[DD-PBE0] gahnite (zinc aluminate), -1% isotropic strain within the (001) plane: theoretical band gap = 7.22 eV
[HSE06 hybrid DFT] triclinic Cu2MgO8P2 in P1: theoretical band gap = 3.95 eV